Computed values

Q: What does r2SCAN meta-GGA give for double perovskite barium magnesium tungstate [Fm-3m, #225]?
A: The unit cell volume is 534.0 Å³, the number of formula units Z is 4 and the volume per atom is 13.35 Å³.

Task: estimate the DFT (PBEsol) result for rhombohedral Ag1 P1 Si1 [R3m, #160].
Answer: unit cell volume (hexagonal axes, 9 atoms) 181.0 Å³ and volume per atom 20.11 Å³

Task: estimate the r2SCAN meta-GGA result for monoclinic Au3 Cu2 Pd2 [C2/m, #12].
Answer: unit cell volume 212.0 Å³ and number of atoms in the cell 14

Q: What does r2SCAN meta-GGA give for orthorhombic C1 Ru2 Si1 Y1 [Cmcm, #63]?
A: The unit cell volume is 298.8 Å³ and the number of formula units Z is 4.